formula & space group & method & result \\
\hline
La2CuTe4 & P21 & r2SCAN+rVV10 & bare plasma frequency ωpl 3.07 eV; RMS Fermi velocity 12.3 ×10⁵ m/s; product of resistivity and mean free path 63.7 ×10⁻¹⁶ Ω m²; minimum plasma energy ħω_p 0.13 eV; Drude plasma energy (maximum over directions) 5.32 eV; product of resistivity and electron mean free path along the most favourable axis 21.3 ×10⁻¹⁶ Ω m² \\
InZn2Au2 & I4/mmm, No. 139 & r²SCAN & bare plasma frequency ωpl 7.04 eV; RMS Fermi velocity 10.5 ×10⁵ m/s; product of resistivity and mean free path 10.9 ×10⁻¹⁶ Ω m²; minimum plasma energy ħω_p 6.31 eV; Drude plasma energy (maximum over directions) 7.38 eV; product of resistivity and electron mean free path along the most favourable axis 10.3 ×10⁻¹⁶ Ω m² \\
Mo2Nb2Hf & Cmcm, No. 63 & r²SCAN & bare plasma frequency ωpl 5.92 eV; RMS Fermi velocity 4.69 ×10⁵ m/s; product of resistivity and mean free path 7.28 ×10⁻¹⁶ Ω m²; minimum plasma energy ħω_p 4.83 eV; Drude plasma energy (maximum over directions) 6.79 eV; product of resistivity and electron mean free path along the most favourable axis 5.54 ×10⁻¹⁶ Ω m² \\
Ba2PtCu6Ga & R-3m & r²SCAN & bare plasma frequency ωpl 3.24 eV; RMS Fermi velocity 4.76 ×10⁵ m/s; product of resistivity and mean free path 23.0 ×10⁻¹⁶ Ω m²; minimum plasma energy ħω_p 3.18 eV; Drude plasma energy (maximum over directions) 3.28 eV; product of resistivity and electron mean free path along the most favourable axis 22.9 ×10⁻¹⁶ Ω m² \\
Bi3Pd2Ba3 & Cmcm, No. 63 & r2SCAN+rVV10 & bare plasma frequency ωpl 2.29 eV; RMS Fermi velocity 4.30 ×10⁵ m/s; product of resistivity and mean free path 42.2 ×10⁻¹⁶ Ω m²; minimum plasma energy ħω_p 1.95 eV; Drude plasma energy (maximum over directions) 2.72 eV; product of resistivity and electron mean free path along the most favourable axis 30.5 ×10⁻¹⁶ Ω m² \\
PtNi2 & Pm, No. 6 & r²SCAN & bare plasma frequency ωpl 5.04 eV; RMS Fermi velocity 3.29 ×10⁵ m/s; product of resistivity and mean free path 8.39 ×10⁻¹⁶ Ω m²; minimum plasma energy ħω_p 4.70 eV; Drude plasma energy (maximum over directions) 5.45 eV; product of resistivity and electron mean free path along the most favourable axis 7.60 ×10⁻¹⁶ Ω m² \\
Mn5S8 & C2/m, No. 12 & r²SCAN & bare plasma frequency ωpl 2.08 eV; RMS Fermi velocity 2.89 ×10⁵ m/s; product of resistivity and mean free path 34.7 ×10⁻¹⁶ Ω m²; minimum plasma energy ħω_p 1.64 eV; Drude plasma energy (maximum over directions) 2.48 eV; product of resistivity and electron mean free path along the most favourable axis 26.3 ×10⁻¹⁶ Ω m² \\
FeW2B2 & Immm, No. 71 & r²SCAN & bare plasma frequency ωpl 3.36 eV; RMS Fermi velocity 3.29 ×10⁵ m/s; product of resistivity and mean free path 15.7 ×10⁻¹⁶ Ω m²; minimum plasma energy ħω_p 3.02 eV; Drude plasma energy (maximum over directions) 3.73 eV; product of resistivity and electron mean free path along the most favourable axis 13.5 ×10⁻¹⁶ Ω m² \\
IrZr & P2_1/m, No. 11 & r²SCAN & bare plasma frequency ωpl 4.82 eV; RMS Fermi velocity 5.47 ×10⁵ m/s; product of resistivity and mean free path 12.1 ×10⁻¹⁶ Ω m²; minimum plasma energy ħω_p 3.64 eV; Drude plasma energy (maximum over directions) 5.74 eV; product of resistivity and electron mean free path along the most favourable axis 8.71 ×10⁻¹⁶ Ω m² \\
Y2RuIrAl & Imm2 & r²SCAN & bare plasma frequency ωpl 3.77 eV; RMS Fermi velocity 4.83 ×10⁵ m/s; product of resistivity and mean free path 17.4 ×10⁻¹⁶ Ω m²; minimum plasma energy ħω_p 2.93 eV; Drude plasma energy (maximum over directions) 4.95 eV; product of resistivity and electron mean free path along the most favourable axis 10.8 ×10⁻¹⁶ Ω m² \\
ZnNiCa & Pnma, No. 62 & r²SCAN & bare plasma frequency ωpl 4.15 eV; RMS Fermi velocity 5.25 ×10⁵ m/s; product of resistivity and mean free path 15.6 ×10⁻¹⁶ Ω m²; minimum plasma energy ħω_p 3.70 eV; Drude plasma energy (maximum over directions) 4.63 eV; product of resistivity and electron mean free path along the most favourable axis 12.5 ×10⁻¹⁶ Ω m² \\
Fe9Nb2Zr & R-3m, No. 166 & r²SCAN & bare plasma frequency ωpl 2.62 eV; RMS Fermi velocity 2.39 ×10⁵ m/s; product of resistivity and mean free path 18.7 ×10⁻¹⁶ Ω m²; minimum plasma energy ħω_p 2.14 eV; Drude plasma energy (maximum over directions) 2.83 eV; product of resistivity and electron mean free path along the most favourable axis 16.3 ×10⁻¹⁶ Ω m² \\
CuIrBa6 & R-3, No. 148 & r²SCAN & bare plasma frequency ωpl 1.94 eV; RMS Fermi velocity 2.92 ×10⁵ m/s; product of resistivity and mean free path 42.4 ×10⁻¹⁶ Ω m²; minimum plasma energy ħω_p 1.73 eV; Drude plasma energy (maximum over directions) 2.29 eV; product of resistivity and electron mean free path along the most favourable axis 31.0 ×10⁻¹⁶ Ω m² \\
Sr2Rh3As4 & P4mm & r²SCAN & bare plasma frequency ωpl 3.16 eV; RMS Fermi velocity 4.28 ×10⁵ m/s; product of resistivity and mean free path 22.9 ×10⁻¹⁶ Ω m²; minimum plasma energy ħω_p 0.86 eV; Drude plasma energy (maximum over directions) 3.82 eV; product of resistivity and electron mean free path along the most favourable axis 15.6 ×10⁻¹⁶ Ω m² \\
PtCuAl3 & P21/m & r²SCAN & bare plasma frequency ωpl 5.81 eV; RMS Fermi velocity 8.39 ×10⁵ m/s; product of resistivity and mean free path 12.9 ×10⁻¹⁶ Ω m²; minimum plasma energy ħω_p 5.05 eV; Drude plasma energy (maximum over directions) 6.64 eV; product of resistivity and electron mean free path along the most favourable axis 10.1 ×10⁻¹⁶ Ω m² \\
Zr4TaRu5 & P4/mmm & r²SCAN & bare plasma frequency ωpl 4.12 eV; RMS Fermi velocity 4.97 ×10⁵ m/s; product of resistivity and mean free path 16.7 ×10⁻¹⁶ Ω m²; minimum plasma energy ħω_p 3.64 eV; Drude plasma energy (maximum over directions) 4.34 eV; product of resistivity and electron mean free path along the most favourable axis 14.7 ×10⁻¹⁶ Ω m² \\
Cu15Pd2Ba2 & R-3m, No. 166 & r²SCAN & bare plasma frequency ωpl 3.82 eV; RMS Fermi velocity 5.17 ×10⁵ m/s; product of resistivity and mean free path 18.8 ×10⁻¹⁶ Ω m²; minimum plasma energy ħω_p 3.56 eV; Drude plasma energy (maximum over directions) 4.29 eV; product of resistivity and electron mean free path along the most favourable axis 15.4 ×10⁻¹⁶ Ω m² \\
RuLa5Ge2 & Pbam, No. 55 & r²SCAN & bare plasma frequency ωpl 2.07 eV; RMS Fermi velocity 2.32 ×10⁵ m/s; product of resistivity and mean free path 29.0 ×10⁻¹⁶ Ω m²; minimum plasma energy ħω_p 1.92 eV; Drude plasma energy (maximum over directions) 2.29 eV; product of resistivity and electron mean free path along the most favourable axis 23.4 ×10⁻¹⁶ Ω m² \\
PtThH & P2_1/m, No. 11 & r²SCAN & bare plasma frequency ωpl 4.56 eV; RMS Fermi velocity 5.86 ×10⁵ m/s; product of resistivity and mean free path 14.7 ×10⁻¹⁶ Ω m²; minimum plasma energy ħω_p 3.73 eV; Drude plasma energy (maximum over directions) 5.24 eV; product of resistivity and electron mean free path along the most favourable axis 11.2 ×10⁻¹⁶ Ω m² \\
ZrPtGe & Pnma & r²SCAN & bare plasma frequency ωpl 0.95 eV; RMS Fermi velocity 3.26 ×10⁵ m/s; product of resistivity and mean free path 183 ×10⁻¹⁶ Ω m²; minimum plasma energy ħω_p 0.86 eV; Drude plasma energy (maximum over directions) 1.10 eV; product of resistivity and electron mean free path along the most favourable axis 136 ×10⁻¹⁶ Ω m² \\
YZr3Zn4 & R-3m & r²SCAN & bare plasma frequency ωpl 2.72 eV; RMS Fermi velocity 2.96 ×10⁵ m/s; product of resistivity and mean free path 20.8 ×10⁻¹⁶ Ω m²; minimum plasma energy ħω_p 2.55 eV; Drude plasma energy (maximum over directions) 3.04 eV; product of resistivity and electron mean free path along the most favourable axis 17.7 ×10⁻¹⁶ Ω m² \\
Co16Nb6Si7 & Fm-3m, No. 225 & r²SCAN & bare plasma frequency ωpl 1.22 eV; RMS Fermi velocity 1.00 ×10⁵ m/s; product of resistivity and mean free path 37.1 ×10⁻¹⁶ Ω m² \\
Hf5BN4 & I4/m, No. 87 & r²SCAN & bare plasma frequency ωpl 6.09 eV; RMS Fermi velocity 8.75 ×10⁵ m/s; product of resistivity and mean free path 12.0 ×10⁻¹⁶ Ω m²; minimum plasma energy ħω_p 5.63 eV; Drude plasma energy (maximum over directions) 6.93 eV; product of resistivity and electron mean free path along the most favourable axis 9.43 ×10⁻¹⁶ Ω m² \\
Ga4InNi & P2_1/m, No. 11 & r²SCAN & bare plasma frequency ωpl 6.37 eV; RMS Fermi velocity 9.31 ×10⁵ m/s; product of resistivity and mean free path 12.0 ×10⁻¹⁶ Ω m²; minimum plasma energy ħω_p 5.31 eV; Drude plasma energy (maximum over directions) 7.99 eV; product of resistivity and electron mean free path along the most favourable axis 8.08 ×10⁻¹⁶ Ω m² \\